Calculated properties

Formula; Space group; Theory; Remark; Result
Ba4CoCuSi6; Fmm2; PBEsol+DMFT; -; Sommerfeld coefficient γ 25.00 mJ/(mol K²)
Ba2La2ZnW2O12; R-3; DFT (r2SCAN); -; "heat capacity at 50 K and constant volume 91 J/(mol K); heat capacity at 100 K and constant volume 198 J/(mol K); heat capacity at 200 K and constant volume 319 J/(mol K); heat capacity at 298 K and constant volume 380 J/(mol K); heat capacity at 600 K and constant volume 445 J/(mol K); heat capacity at 1000 K and constant volume 464 J/(mol K)"
non-crystalline HfO2-Nb2O5-TiO2-La2O3 (30.1 mol% TiO2, 17.6 mol% Nb2O5 and 13.1 mol% La2O3, balance HfO2); -; r²SCAN+rVV10; a learned potential made the glass; "lattice vibrational entropy at 300 K 2.43 k_B per atom; E_ZPE 68.2 meV atom⁻¹"
Ca2Ir2Pt; Immm; DFT (r2SCAN); -; "distance to the convex hull 81 meV atom⁻¹; E_coh 5.45 eV/atom; DOS(EF) 0.39 per eV per atom; bare Sommerfeld coefficient 4.55 mJ/(mol K²); density ρ 10.58 g/cm3; heat of formation with spin-orbit effects included -0.618 eV/atom"